Calculated properties

Task: estimate the r²SCAN result for ruthenium gallium aluminum silicide (Ru₂GaAlSi) (I4mm).
Answer: volume of the conventional unit cell (10 atoms) 132.6 Å³

Q: What does r²SCAN give for yttrium nickel arsenide (YNi₂As₂) (P4/nmm)?
A: The cell volume (10 atoms) is 158.7 Å³.

Task: estimate the PET-OMat-S (machine-learned potential) result for chromium indium boride (Cr₂InB) (P6₃/mmc).
Answer: volume of the unit cell (Z = 2) 105.6 Å³ and volume per atom 13.19 Å³

Q: What does PET-OMAD-S (machine-learned potential) give for Ru4CuAl5 (P4/mmm)?
A: The cell volume V (Z = 1) is 131.0 Å³.

Q: What does r2SCAN+rVV10 give for defect chalcopyrite HgGa2Se4 (I-4)?
A: The unit-cell volume is 357.1 Å³ and the number of formula units Z is 2.

Task: estimate the r²SCAN result for YFe₄Pd₂ intermetallic (P4₂/mnm).
Answer: unit cell volume (14 atoms) 223.3 Å³

Task: estimate the GGA-PBE result for SnGeP₂ (I-42d).
Answer: unit cell volume 382.3 Å³ and number of formula units Z 4

Q: What does r2SCAN+rVV10 give for C6H6FeN3O2S (P-1)?
A: The volume of the conventional unit cell (Z = 2) is 411.9 Å³ and the volume per atom is 10.84 Å³.

Task: estimate the r2SCAN+D4 result for rubidium antimonide (RbSb) (P2₁2₁2₁).
Answer: unit cell volume (16 atoms) 682.2 Å³ and volume per atom 42.64 Å³

Task: estimate the r2SCAN+rVV10 result for Ba₂CuHfPO₃ (P4/nmm).
Answer: cell volume V 270.7 Å³, number of formula units Z 2 and volume per atom 16.92 Å³

Q: What does GGA-PBEsol give for La₈Se₃O (Cm)?
A: The unit cell volume is 746.3 Å³ and the number of formula units Z is 2.

Task: estimate the HSE result for ReAu₅ intermetallic (Amm2) (remark: doubtful).
Answer: conventional cell volume 207.1 Å³ and number of formula units Z 2

Q: What does GGA-PBEsol give for hafnium tungsten zirconium silicide (HfWZr₂Si₄) (Pm)?
A: The unit-cell volume (8 atoms) is 129.5 Å³.

Task: estimate the GGA-PBEsol result for NiCu₃ intermetallic (Pmmm).
Answer: unit cell volume (Z = 1) 44.50 Å³

Q: What does GGA-PBEsol give for TaMo₂CN₂ (P-6m2)?
A: The cell volume V (6 atoms) is 61.30 Å³.

Task: estimate the SevenNet-0 (machine-learned potential) result for calcium titanium niobium oxide (Ca₂TiNbO₆) (P4/mmm).
Answer: cell volume 126.0 Å³ and number of formula units Z 1

Q: What does GGA-PBEsol give for Ca₂HfZr₃Ir₄ intermetallic (C222)?
A: The cell volume V is 436.4 Å³, the number of formula units Z is 2 and the volume per atom is 21.82 Å³.

Q: What does DFT-LDA give for GeGa₄Te₇ (P-3m1)?
A: The cell volume is 298.9 Å³ and the number of atoms in the cell is 12.

Q: What does HSE06+D3 give for BiScO4 (P2/c)?
A: The volume of the conventional unit cell (12 atoms) is 146.4 Å³.

Q: What does r²SCAN give for ThMo₂SiC (Cmcm)?
A: The unit-cell volume (Z = 4) is 337.0 Å³.

Task: estimate the GGA-PBEsol result for magnesium cadmium manganese telluride (MgCdMn₂Te₄) (R3m) (remark: not the ground state).
Answer: unit cell volume (hexagonal axes) 771.1 Å³ and number of formula units Z 3

Task: estimate the GGA-PBE result for molybdenum.
Answer: conventional cell volume 31.60 Å³ and number of atoms in the cell 2

Q: What does r²SCAN give for titanium tantalum oxide (Ti₆Ta₂O) (I4/mmm)?
A: The volume of the unit cell (Z = 2) is 285.8 Å³.

Q: What does r²SCAN give for Ba₉Te₂Se (C2/m)?
A: The conventional cell volume is 1382 Å³ and the number of atoms in the cell is 24.